DFT results

| Formula | Space group | Theory | Result |
|---|---|---|---|
| monoclinic Cs₂U₂PuTe₆ | C2/m | r2SCAN+rVV10 | number of 5p electrons per cesium atom in filled states 6.0; centroid of the occupied Cs 5p PDOS (E_VBM = 0) -9.26 eV; number of 6d electrons per uranium atom in filled states 2.2; number of 5f electrons per uranium atom in filled states 3.0; centroid of the occupied U 5f PDOS (E_VBM = 0) -0.56 eV; number of 6d electrons per plutonium atom in filled states 2.1 |
| monoclinic K₂LiCuCl₆ | P2₁/c | r2SCAN+rVV10 | number of 3p electrons per potassium atom in filled states 6.0; centroid of the occupied K 3p PDOS (E_VBM = 0) -11.41 eV; number of 3d electrons per copper atom in filled states 9.3; centroid of the occupied Cu 3d PDOS (E_VBM = 0) -2.71 eV; number of 3p electrons per chlorine atom in filled states 5.6; centroid of the occupied Cl 3p PDOS (E_VBM = 0) -1.60 eV |
| triclinic Ca₂B₈O₁₃(OH)₂ | P1̄ | r²SCAN | number of 1s electrons per hydrogen atom in filled states 0.3; centroid of the occupied H 1s PDOS (E_VBM = 0) -5.98 eV; number of 2p electrons per boron atom in filled states 1.1; centroid of the occupied B 2p PDOS (E_VBM = 0) -5.23 eV; number of 2p electrons per oxygen atom in filled states 5.0; centroid of the occupied O 2p PDOS (E_VBM = 0) -3.08 eV |
| triclinic C₁₁H₁₅BF₂ | P1̄ | r2SCAN+rVV10 | number of 2p electrons per fluorine atom in filled states 5.5; centroid of the occupied F 2p PDOS (E_VBM = 0) -6.71 eV |
| rhombohedral CaLaRh | R3̄m | r2SCAN+rVV10 | number of 5d electrons per lanthanum atom in filled states 2.2; occupied La 5d band center relative to the Fermi level -2.08 eV; number of 4f electrons per lanthanum atom in filled states 0.2; occupied La 4f band center relative to the Fermi level -2.31 eV; number of 4d electrons per rhodium atom in filled states 8.6; occupied Rh 4d band center relative to the Fermi level -2.53 eV |
| W2Rh3Zn | P4/mmm | r²SCAN | number of 5d electrons per tungsten atom in filled states 4.8; occupied W 5d band center relative to the Fermi level -2.99 eV; number of 4d electrons per rhodium atom in filled states 8.3; occupied Rh 4d band center relative to the Fermi level -3.00 eV; number of 3d electrons per zinc atom in filled states 10; occupied Zn 3d band center relative to the Fermi level -7.11 eV |
| K4CaU3S12 | Im-3m | r2SCAN+rVV10 | number of 3p electrons per potassium atom in filled states 6.0; centroid of the occupied K 3p PDOS (E_VBM = 0) -13.35 eV; number of 6d electrons per uranium atom in filled states 3.0; number of 5f electrons per uranium atom in filled states 2.8; centroid of the occupied U 5f PDOS (E_VBM = 0) -1.68 eV; number of 3p electrons per sulfur atom in filled states 4.5 |
| kesterite-type copper zinc tin selenide | - | r²SCAN | number of 3d electrons per copper atom in filled states 9.8; centroid of the occupied Cu 3d PDOS (E_VBM = 0) -1.92 eV; number of 3d electrons per zinc atom in filled states 10; centroid of the occupied Zn 3d PDOS (E_VBM = 0) -7.39 eV; number of 5s electrons per tin atom in filled states 1.3; centroid of the occupied Sn 5s PDOS (E_VBM = 0) -8.58 eV |